| Compound | Space group | Method | Result |
|---|---|---|---|
| tin dioxide | P3₂21 | DFT (LDA) | cell volume V 132.0 Å³; number of formula units Z 3 |
| TiRuCoGa | F-43m | DFT (LDA) | unit cell volume (16 atoms) 200.8 Å³; volume per atom 12.55 Å³ |
| BaZnSnWO6 | R3m | DFT-r2SCAN | cell volume V (hexagonal axes, 30 atoms) 411.6 Å³; volume per atom 13.72 Å³ |
| Pb3HgSeTe3 | Amm2 | DFT-PBEsol | volume of the unit cell 509.1 Å³; number of atoms in the cell 16; volume per atom 31.82 Å³ |
| boron trioxide | C2 | r2SCAN+rVV10 | unit cell volume 98.50 Å³; number of atoms in the cell 10; volume per atom 9.850 Å³ |
| CuPt-ordered Ga₂PAs | - | MACE-MPA-0 (machine-learned potential) | cell volume (hexagonal axes) 266.5 Å³; number of formula units Z 3 |
| ThCr2Si2-type SrCo2Si2 | I4/mmm | DFT-PBEsol | volume of the conventional unit cell (10 atoms) 159.1 Å³; volume per atom 15.91 Å³ |
| Li₃TaSe₄ | P-43m | r2SCAN+rVV10 | cell volume V (8 atoms) 236.6 Å³; volume per atom 29.57 Å³ |